{"compound": "MgCd2ZnSe4", "space_group": "P3m1", "method": "hybrid DFT (HSE06)", "cell volume V [Å³]": 215.0, "number of atoms in the cell": 8}
{"compound": "LaRu2GeSi", "space_group": "I4mm", "method": "DFT-PBEsol", "unit-cell volume [Å³]": 178.2, "number of formula units Z": 2, "volume per atom [Å³]": 17.82}
{"compound": "Hf4PdGa", "space_group": "I422", "method": "hybrid DFT (HSE06)", "cell volume V [Å³]": 237.8, "number of atoms in the cell": 12}
{"compound": "yttrium nickel borocarbide (YNi2B2C)", "space_group": "I4/mmm", "method": "vdW-DF3-opt2", "conventional cell volume [Å³]": 128.8, "number of formula units Z": 2, "volume per atom [Å³]": 10.73}
{"compound": "lead scandium tantalum oxide (Pb2ScTaO6)", "space_group": "R3", "method": "DFT (r2SCAN)", "conventional cell volume (hexagonal axes, Z = 3) [Å³]": 408.3}
{"compound": "NbSCl", "space_group": "R3m", "method": "DFT (r2SCAN)", "volume of the conventional unit cell (hexagonal axes) [Å³]": 760.3, "number of formula units Z": 12, "volume per atom [Å³]": 21.12}
{"compound": "Al2VS4", "space_group": "C2/m", "method": "DFT (r2SCAN)", "unit cell volume (Z = 2) [Å³]": 241.6, "volume per atom [Å³]": 17.26}
{"compound": "selenium disulphide (SeS2)", "space_group": "C2", "method": "r2SCAN+rVV10", "unit cell volume [Å³]": 161.9, "number of atoms in the cell": 6}
{"compound": "CrB-type calcium monosilicide", "method": "DFT (r2SCAN)", "conventional cell volume [Å³]": 189.2, "number of atoms in the cell": 8}
{"compound": "Nb8Re", "space_group": "I4/mmm", "method": "DFT (r2SCAN)", "volume of the conventional unit cell [Å³]": 316.0, "number of formula units Z": 2}
{"compound": "AuGaS2", "space_group": "I-42d", "method": "hybrid DFT (HSE06)", "remark": "doubtful: two programs disagree under PBEsol", "unit cell volume [Å³]": 339.7, "number of atoms in the cell": 16, "volume per atom [Å³]": 21.23}
{"compound": "WAl", "space_group": "Cmmm", "method": "DFT-PBEsol", "unit cell volume (Z = 2) [Å³]": 60.42, "volume per atom [Å³]": 15.11}
{"compound": "Mg8PdSi2", "space_group": "C2/m", "method": "DFT (r2SCAN)", "volume of the unit cell [Å³]": 428.3, "number of atoms in the cell": 22}
{"compound": "U9B2N9", "space_group": "Cmmm", "method": "DFT (r2SCAN)", "unit cell volume [Å³]": 557.6, "number of atoms in the cell": 40, "volume per atom [Å³]": 13.94}
{"compound": "GaInN2", "space_group": "P-4m2", "method": "DFT-PBEsol", "unit-cell volume [Å³]": 53.35, "number of formula units Z": 1}
{"compound": "La3CuZrS7", "space_group": "P63", "method": "DFT (r2SCAN)", "volume of the unit cell (24 atoms) [Å³]": 579.0, "volume per atom [Å³]": 24.13}
{"compound": "lithium gallium diselenide (LiGaSe2)", "space_group": "R3m", "method": "DFT-PBE", "unit cell volume (hexagonal axes, 12 atoms) [Å³]": 290.3, "volume per atom [Å³]": 24.19}
{"compound": "ordered Cd0.5Zn0.5Te", "space_group": "I-42d", "method": "PBE+D3(BJ)", "unit cell volume [Å³]": 507.0, "number of atoms in the cell": 16}
{"compound": "LiLaAs2", "space_group": "P4/nmm", "method": "DFT (r2SCAN)", "unit cell volume [Å³]": 176.2, "number of atoms in the cell": 8, "volume per atom [Å³]": 22.03}
{"compound": "Zr3Ru6Sn2Ge", "space_group": "Immm", "method": "DFT (r2SCAN)", "cell volume V [Å³]": 388.4, "number of atoms in the cell": 24}
{"compound": "Ni3CuGe3Si", "space_group": "Pm", "method": "DFT-PBEsol", "unit-cell volume (8 atoms) [Å³]": 105.4, "volume per atom [Å³]": 13.17}
{"compound": "Sr2Zn4Ga", "space_group": "P21/m", "method": "DFT (r2SCAN)", "cell volume V (14 atoms) [Å³]": 313.2, "volume per atom [Å³]": 22.37}
{"compound": "Pd2In3", "space_group": "P-3m1", "method": "BLYP", "volume of the conventional unit cell (5 atoms) [Å³]": 112.4}
{"compound": "MnPtAgPb", "space_group": "F-43m", "method": "SevenNet-0 (machine-learned potential)", "unit-cell volume (Z = 4) [Å³]": 302.3, "volume per atom [Å³]": 18.89}
{"compound": "InAlP2", "space_group": "P-4m2", "method": "MS2", "unit-cell volume [Å³]": 91.45, "number of formula units Z": 1, "volume per atom [Å³]": 22.86}
{"compound": "Sr2ZrO2Te2", "space_group": "I4/mmm", "method": "DFT (r2SCAN)", "unit-cell volume [Å³]": 327.0, "number of formula units Z": 2}
{"compound": "double perovskite Ba2FeWO6", "space_group": "Fm-3m", "method": "PET-OMat-S (machine-learned potential)", "volume of the unit cell [Å³]": 568.3, "number of atoms in the cell": 40, "volume per atom [Å³]": 14.21}
{"compound": "ScCdSi", "space_group": "P-6m2", "method": "DFT-PBEsol", "cell volume [Å³]": 109.4, "number of formula units Z": 2, "volume per atom [Å³]": 18.23}
{"compound": "RhIr7", "space_group": "Fm-3m", "method": "DFT (r2SCAN)", "unit cell volume [Å³]": 452.4, "number of formula units Z": 4}
{"compound": "MgAg2SnSe4", "space_group": "I-42m", "method": "vdW-DF2", "conventional cell volume (16 atoms) [Å³]": 488.5}
{"compound": "NbVBr6", "space_group": "Fm-3m", "method": "PET-OMat-S (machine-learned potential)", "conventional cell volume [Å³]": 1129, "number of formula units Z": 4}
{"compound": "Sn7C", "space_group": "Amm2", "method": "SG4", "volume of the unit cell [Å³]": 465.2, "number of atoms in the cell": 16, "volume per atom [Å³]": 29.07}